First-principles data

We ran r2SCAN+rVV10 on Hf3Zn5 (Cmcm, No. 63) and found that its magnetic moment per formula unit is 0.00 μB.
When MnFe4Pt3Co4 (Pmmm, No. 47) is calculated with PBEsol (remark: doubtful: it relaxed to a cell whose proportions differ from the given one's by over 8%; another spin order may be lower), the net moment per formula unit is 21.42 μB.
When pyrochlore Lu2V2O7 is calculated with r2SCAN+U+rVV10, the total magnetic moment is 2.00 μB per formula unit.
When Ag5Au3Hg4P8 (Pmm2, No. 25) is calculated with r2SCAN+rVV10, the net moment is 0.00 μB/formula unit.